Simulation summary

ordered Sc0.5In0.5N [P3m1]; GGA-PBEsol; cell volume 59.79 Å³; number of atoms in the cell 4
D022-TiGa3 [I4/mmm]; r²SCAN; cell volume (8 atoms) 124.0 Å³; volume per atom 15.50 Å³
ordered PbS0.5Se0.5 [Fd-3m]; GGA-PBE; cell volume 1826 Å³; number of atoms in the cell 64; volume per atom 28.53 Å³
VO2F [Cc]; r²SCAN; cell volume 196.6 Å³; number of formula units Z 4
ZrScAg6 [P-6m2]; MACE-MPA-0 (machine-learned potential); cell volume (8 atoms) 150.6 Å³
SnZr2STe4Se [Cm]; r²SCAN (remark: doubtful: it relaxed to a cell whose proportions differ from the given one's by over 8%); cell volume 567.9 Å³; number of atoms in the cell 18
SnCSi2O8 [Pm]; MACE-MPA-0 (machine-learned potential); cell volume (Z = 1) 139.5 Å³; volume per atom 11.62 Å³
Rb4CuO2I2 [Fmmm]; r2SCAN+rVV10; cell volume 2304 Å³; number of atoms in the cell 72